Simulation summary

We ran HSE06+D3 on GaSeBr (Pnnm) and found that its cell volume is 320.4 Å³ and its number of formula units Z is 4.